r2SCAN+rVV10 run on FrAgCl3 (Pm-3m) finished: Fermi-level density of states g(EF) in the presence of SOC = 0.26 per eV per atom